[r2SCAN] CsBr3 (caesium tribromide) (Pnma, no. 62): total magnetic moment per atom = 0.00 μB per atom
[r²SCAN+rVV10] AgZn2InS4 (I-42m, no. 121): ΔE_f = -0.80 eV/atom
[HSE06+SOC] CuAu-ordered copper aluminum selenide, valence-band holes: 900 K Seebeck coefficient when doped to 1e+18 carriers per cubic centimeter = 691 μV/K, 900 K Seebeck coefficient when doped to 1e+19 carriers per cubic centimeter = 494 μV/K, 900 K Seebeck coefficient when doped to 1e+20 carriers per cubic centimeter = 303 μV/K, 900 K Seebeck coefficient when doped to 1e+21 carriers per cubic centimeter = 143 μV/K
[r²SCAN with HSE06 band edges] Sr5Ge2N6 (C2/c, no. 15), Va_Sr, Wyckoff position 8f (0.16, 0.41, 0.72), chemical potentials set by the host's decomposition products (remark: further charges may be stable): E_form (E_F at midgap) = 3.32 eV
[PBEsol] V3Co2Ir (C2/m, no. 12): frequency of the lowest Γ-point optical mode (negative values denote imaginary frequencies) = 111.6 cm^-1
[r2SCAN] Ti6AgIn5 (Cmmm): stiffness matrix element C44 = 76.5 GPa, stiffness matrix element C55 = 77.5 GPa, stiffness matrix element C66 = 82.7 GPa
[PBEsol] Y4Rh4PbSi3 (I4mm, no. 107): longitudinal acoustic velocity (polycrystalline average) = 4.905 km/s, transverse elastic wave velocity in the polycrystal = 2.737 km/s, Debye temperature from elastic wave velocities = 337.8 K
[r2SCAN] ordered Hf0.5Zr0.375Ti0.125 (Pmm2, no. 25): DOS(E_F) = 0.99 per eV per atom
[r2SCAN] YPd5As (P4/mmm, no. 123), (001) surface, terminated by a half layer of As, with 2 Pd beneath: work function = 5.16 eV
[HSE06+BSE] Na5H4F (R-3m, no. 166): E_b^exc of the direct-exciton ground state = 0.958 eV, lowest dipole-allowed exciton energy = 4.771 eV, refractive index at 589 nm including excitonic effects = 1.874
[DD-RSH-CAM] Na3OCl (Pm-3m, no. 221), Va_O (remark: further charges may be stable): (2+/+) CTL above the VBM = 3.56 eV, (2+/+) CTL below the CBM = 2.42 eV, (+/0) CTL above the VBM = 4.33 eV, (+/0) CTL below the CBM = 1.65 eV
[r2SCAN] MnCo2Zn2 (R-3m, no. 166): ω_p = 5.90 eV, √⟨v_F²⟩ = 5.92 ×10⁵ m/s, ρλ = 9.92 ×10⁻¹⁶ Ω m², minimum unscreened plasma frequency = 5.52 eV, largest principal plasma frequency = 6.07 eV, figure of merit ρλ along the optimal transport axis = 8.68 ×10⁻¹⁶ Ω m²
[HSE06+SOC] Mg2HfO4 (Fd-3m, no. 227), electrons in the conduction band: 900 K Seebeck coefficient when doped to 1e+18 carriers per cubic centimeter = -516 μV/K, 900 K Seebeck coefficient when doped to 1e+19 carriers per cubic centimeter = -320 μV/K, 900 K Seebeck coefficient when doped to 1e+20 carriers per cubic centimeter = -141 μV/K
[r2SCAN] BaMg4 (I4/mmm, no. 139): mean Bader charge on barium atoms = 0.94 e, mean Bader charge on magnesium atoms = -0.23 e
[r2SCAN] La3Ge5 (P-62c): zz component of the La electric-field-gradient tensor in its principal axis system = 1.96 ×10²¹ V/m², EFG asymmetry parameter η at the La site = 0.32, modulus of the lanthanum nuclear quadrupole coupling e²Qq/h = 9.76 MHz, maximum lanthanum nuclear quadrupole resonance (NQR) frequency = 2.07 MHz
[r²SCAN+rVV10] Ti3Ru3As2P (P-62m, no. 189): modulus of rigidity (G) = 102 GPa, E = 265 GPa
[r2SCAN] SrPt2AlSi (P4/nmm, no. 129): volume = 19.0 Å^3/atom
[Boltzmann equation in the hybrid HSE06, with Te's mass set to 74.9] CuGa3As2Te2 (P-4m2), temperature: 300, mass of: Te, mass: 74.9: wave-like tunneling fraction of κ_L at 300 K from the HSE06 Boltzmann transport equation with one element's atomic mass altered = 0.81 %, 4ph share of the total scattering rate of heat-carrying phonons at 300 K (HSE06 phonon BTE, mass substitution on one element) = 10.8 %, κ_L-weighted median phonon MFP at 300 K (HSE06 BTE, one element's atomic mass modified) = 143.5 nm, κ_lat(300 K) along the a axis from the BTE with HSE06 force constants and mass substitution on one element = 14.17 W m⁻¹ K⁻¹, κ_ph,b (300 K, HSE06 BTE, modified mass for one atomic species) = 14.17 W m⁻¹ K⁻¹, c-axis lattice thermal conductivity κ_l at T = 300 K from Boltzmann transport with the HSE06 hybrid functional and a modified mass for one element = 9.13 W m⁻¹ K⁻¹
[r²SCAN+rVV10] AuSb2F12 (P-1, no. 2), (101) surface, terminated by 2 F, with F beneath: tensile surface stress τ averaged over in-plane directions = 0.1 N/m
[r²SCAN and r²SCAN+rVV10] MgZnSe2 (I-42d) (remark: signs depend on the cell's orientation): Pockels coefficient r41 = -1.38 pm/V, Pockels coefficient r63 = -1.34 pm/V
[PET-OMat-S (machine-learned potential)] Al4PAs2Sb (I-42m), +3% uniaxial strain along [100], other dimensions held: frequency of the lowest Γ-point optical mode (negative values denote imaginary frequencies) = 90.51 cm^-1
[BSE on r²SCAN] CuHg2BSe4 (I-42m): X-ray linear dichroism (XLD) at the boron K edge = 5.74 Mb
[r2SCAN] SrIr2Ga2 (Fddd, no. 70): minimum Ir–Ga interatomic distance = 2.42 Å, minimum Sr–Ir interatomic distance = 3.30 Å
[BEEF-vdW] D03-ordered triiron aluminide, neutral O_i, 32-atom supercell, Al-rich conditions (remark: doubtful: it includes the strain energy of another functional's geometry): energy of formation = -0.88 eV
[HSE06] double perovskite Sr2SmSbO6, (001) surface, O-terminated, with 2 Sr beneath, from the bulk band edges (remark: 4f levels left out): surface EA = -0.28 eV
[r²SCAN+rVV10] Ba2Cu2HfSe5 (C2/m, no. 12): m_e*[010] = 0.23 mₑ, electron m* at 13° relative to [10−1] = 0.49 mₑ, electron m* at 11° relative to [101] = 2.9 mₑ
[r2SCAN] LuCu2Si2 (I4/mmm): modulus of the copper nuclear quadrupole coupling e²Qq/h = 6.24 MHz, maximum copper nuclear quadrupole resonance (NQR) frequency = 3.12 MHz, zz component of the Si electric-field-gradient tensor in its principal axis system = 0.77 ×10²¹ V/m², EFG asymmetry parameter η at the Si site = 0.00
[sX-LDA] CF5NS2 (P-1, no. 2), under an applied pressure of 1.5 GPa: calculated energy gap = 4.31 eV
[LAK] ordered Hg0.2Mg0.8Se0.4Te0.6 (R3m, no. 160): calculated energy gap = 1.29 eV
[HSE06] La2Cu (P-3m1, no. 164): frequency of the lowest Γ-point optical mode (negative values denote imaginary frequencies) = 43.88 cm^-1
[SevenNet-l3i5 (machine-learned potential)] Hf2AuNiCu2In2 (P-4m2, no. 115): G_H = 26.16 GPa, E_VRH = 73.10 GPa, elastic stiffness c11 = 158.9 GPa, elastic stiffness c12 = 85.38 GPa, elastic stiffness c13 = 110.0 GPa, elastic stiffness c33 = 135.8 GPa
[r²SCAN with HSE06 band edges] cubic BaZrO3 (Pm-3m), O vacancy (remark: further charges may be stable): no-phonon line energy for hole trapping by the defect in charge state +1 = 3.37 eV, average vibrational quantum for hole capture by a center of charge +1 = 55 meV, luminescence band maximum for radiative capture of a hole by the defect with charge +1 = 2.47 eV